- rhombohedral Zn3HgMgS5 (space group No. 160): PBE+D3 (remark: doubtful: the cell isn't fully relaxed) unit cell volume (hexagonal axes) 642.4 Å³, number of formula units Z 3
- CeThPt6 (space group P4/mmm): r2SCAN unit cell volume (8 atoms) 146.8 Å³, volume per atom 18.35 Å³